DFT results

Q: What does r²SCAN + spin-orbit coupling give for SrMnOSe (No. 11)?
A: The anisotropy constant K is 0.19 MJ/m³ and the MAE is 0.10 meV per magnetic atom.